monoclinic Li₃NbO₄ [P2/c, #13], Li self-interstitial, in the growth that favours it most by r2SCAN with HSE06 band edges (remark: further charges may be stable) => formation energy (charge +1, Fermi level at VBM) -3.23 eV, formation energy (charge 0, Fermi level at VBM) 1.15 eV
monoclinic Nb₂Mo₃ [C2/m, #12] by BLYP => electronic density of states near the Fermi level (within about 0.2 eV) 0.617 states/eV per atom
tetragonal NaLi₂TaO₄ [I4̄2m, #121] by r²SCAN => average Na Bader charge 0.88 e, average Li Bader charge 0.90 e, average Ta Bader charge 2.78 e, average O Bader charge -1.37 e
cubic Ta₃Mo₅ [Im3̄m, #229] by r²SCAN => E_f -0.2 eV atom⁻¹
kukharenkoite-(La) (Ba₂La(CO₃)₃F), (100) face, top layer 2 O, then O, from the bulk band edges by HSE06 => conduction band minimum below the vacuum level 0.3 eV
hexagonal Y₃Ni₂Hg₃ [P6̄2m, #189] by MACE-MPA-0 (machine-learned potential) => C44 29.98 GPa, Poisson's ratio νH in the Hill approximation 0.321, longitudinal acoustic velocity (polycrystalline average) 3.349 km s⁻¹, transverse sound velocity vt of the polycrystalline aggregate 1.720 km s⁻¹, Debye temperature from elastic wave velocities 204.9 K
rhombohedral Sr₂LaRh₉ [R3̄m, #166] by r²SCAN => stiffness coefficient c11 202 GPa, stiffness coefficient c12 111 GPa, stiffness coefficient c13 92.3 GPa, stiffness coefficient c33 241 GPa, stiffness coefficient c44 41.7 GPa, stiffness coefficient c14 15.4 GPa
cubic Mo₆ZnSi [Pm3̄, #200] by r²SCAN => E_f -0.2 eV atom⁻¹
PtSSe on Mo0.25W0.75S2 by HSE06 with r2SCAN's spin-orbit shift => computed band gap of the bottom layer 2.05 eV, computed band gap of the top layer 2.11 eV
GeTe2 [Fdd2] by r²SCAN => lowest zone-center optical phonon frequency (negative if imaginary) 14.62 cm⁻¹
orthorhombic TaVPt₂ [Cmmm, #65] by r2SCAN+SOC => magnetic anisotropy constant K 0.66 MJ/m³, E_MCA 0.25 meV per magnetic atom
(HfO₂)₀.₈₇₆(Ta₂O₅)₀.₁₂₄ glass by r2SCAN+rVV10 (remark: a learned potential made the glass) => density ρ 9.02 g/cc
tetragonal SrPdP [I4₁md, #109], -1.5% uniaxial strain along [100], other dimensions held by MACE-MPA-0 (machine-learned potential) => lowest zone-center optical phonon frequency (negative if imaginary) 82.93 cm⁻¹
Cu3AuS2 [P1] by r²SCAN => stiffness coefficient c24 7.0 GPa, stiffness coefficient c25 -4.7 GPa, stiffness coefficient c26 -14.3 GPa, stiffness coefficient c34 5.0 GPa, stiffness coefficient c35 2.8 GPa, stiffness coefficient c36 -10.1 GPa
K2N2Cl [C2/m] by PBEsol => E_f -0.9 eV atom⁻¹
rock-salt YSb [Fm-3m], (111) surface, ending in half a plane of Y over Sb by r2SCAN+rVV10 => surface energy 1.6 J/m2
La2Co3Ni [R-3m] by r²SCAN => resistivity × MFP, worst axis 25.7 ×10⁻¹⁶ Ω m²
orthorhombic Sr₂Pb [Pnma, #62], p-type conduction by HSE06+SOC => absolute Seebeck coefficient S(T = 600 K) at doping level N = 1e+18 cm⁻³ -66 μV/K, absolute Seebeck coefficient S(T = 600 K) at doping level N = 1e+19 cm⁻³ 223 μV/K, absolute Seebeck coefficient S(T = 600 K) at doping level N = 1e+20 cm⁻³ 143 μV/K, absolute Seebeck coefficient S(T = 600 K) at doping level N = 1e+21 cm⁻³ 39 μV/K
Mg2RuH4 [Cmcm] by r²SCAN => average LO phonon energy 47 meV
sulvanite-type Cu3TaS4 [P-43m], W on Ta's site, in the growth that favours it most by r2SCAN with HSE06 band edges => formation energy (charge +1, Fermi level at VBM) -0.87 eV, formation energy (charge 0, Fermi level at VBM) 0.96 eV, formation energy (charge -1, Fermi level at VBM) 3.61 eV
monoclinic Li₂CoCrO₄ [P2/m, #10] by r2SCAN+U => CBM effective mass 1.90 m0
SbNbO4 [Cmc21] by MS0 => median energy of optical excitations 6.251 eV
cubic Cu₃HfSe₄ [P4̄3m, #215] by r²SCAN (remark: metallic, and in good metals electrons carry most of the heat) => K/G 1.93, compressional wave velocity 3.00 km s⁻¹, transverse speed of sound 1.66 km s⁻¹, average acoustic velocity 1.85 km s⁻¹, Debye characteristic temperature 194 K, minimum lattice contribution to the thermal conductivity 0.43 W/m·K
orthorhombic La₂MgCo₂ [Cmmm, #65] by r²SCAN => E_f 0.0 eV atom⁻¹